{"compound": "Li3Ni4F18", "space_group": "#146", "method": "r2SCAN+U", "density [g/cm^3]": 3.78, "E_hull (compound itself excluded from the hull) [meV atom⁻¹]": 23}